At the r2SCAN+rVV10 level, PaSeCl2 (P21/m) shows an energy above hull (E<sub>hull</sub>) of 102 meV per atom, a cohesive energy E<sub>c</sub> of 4.99 eV/atom, a ρ of 5.17 g/cm^3 and a DFT+SOC formation energy of -1.943 eV/atom.
According to DFT (r2SCAN), Li<sub>14</sub>P<sub>2</sub>O<sub>3</sub>N<sub>6</sub> (No. 147) (at 300 kelvin) has a lattice component of thermal conductivity (κ<sub>l</sub>) of 7.3 W/m·K, a k<sub>L</sub> (no isotope scattering) of 7.3 W/m·K, a κ<sub>lat</sub> (grain size 100 nm) of 5.5 W/m·K, a thermal diffusivity due to phonons of 2.3 mm²/s, an isochoric heat capacity per unit volume of 3.12 MJ/(m³ K) and a heat-capacity-weighted anharmonic linewidth-to-frequency ratio in percent of 2.1.
According to r2SCAN+U, Magnéli phase Ti6O11 (P-1) has an energy above hull (E<sub>hull</sub>) of 4 meV per atom and a ρ of 4.25 g/cm^3.
At the DFT (r2SCAN) level, the N<sub>S</sub>-V<sub>S</sub> complex in 2H-molybdenum(IV) sulfide (No. 194) shows a pairing energy (N<sub>S</sub><sup>0</sup> + V<sub>S</sub><sup>0</sup> -> (N<sub>S</sub>-V<sub>S</sub>)<sup>0</sup>, > 0 is attractive) of 0.76 eV and a pairing energy (N<sub>S</sub><sup>-1</sup> + V<sub>S</sub><sup>0</sup> -> (N<sub>S</sub>-V<sub>S</sub>)<sup>-1</sup>, > 0 is attractive) of 0.34 eV.
According to r2SCAN+rVV10, K<sub>2</sub>Ag<sub>2</sub>MgCl<sub>6</sub> (No. 166) has a hole eff. mass (ab plane) of 1.9 mₑ.
According to DFT (r2SCAN), crystalline Hf3AlN4 on amorphous HfSiO4 with 2 O/nm² between them (remark: a learned potential made the glass; this method failed its lab check) has a WF_eff of 3.785 eV.
According to DFT (r2SCAN), Ni<sub>2</sub>IrSb<sub>6</sub> (No. 162) has an avg. Bader charge (Ni) of -0.37 e, an avg. Bader charge (Ir) of -0.85 e and an avg. Bader charge (Sb) of 0.26 e.
According to r2SCAN50, GaAl3P2As2 (Pmm2) has a calculated bandgap energy of 4.2 eV.
At the r2SCAN+U level, CuPtCrO<sub>4</sub> (No. 91) shows a K<sub>0</sub> of 172 GPa.
According to r2SCAN+rVV10, amorphous 90.1SiO<sub>2</sub>–7.1P<sub>2</sub>O<sub>5</sub>–2.7Al<sub>2</sub>O<sub>3</sub> (mol%) (remark: a learned potential made the glass) has a mass density of 2.274 g/cm^3, a Young's modulus of 62.800 GPa, an average cation coordination of 4.005, a mean bond distance of 1.616 Å and an E<sub>form</sub> of -2.872 eV/atom.
At the DFT (r2SCAN) level, the neutral point defect V<sub>O</sub> in orthorhombic lanthanum dititanate (No. 36) (4a site (0, 0.38, 0.81), O-rich conditions) shows a formation enthalpy of 5.7 eV.
At the r2SCAN+rVV10 level, the (111) surface of C12H6Li2O4 (P21/c) (ending in O (out of HC3O) over 2 H, HC3 (out of HC3O) and H, from the bulk band edges) shows a surface electron affinity (EA) of 3.7 eV.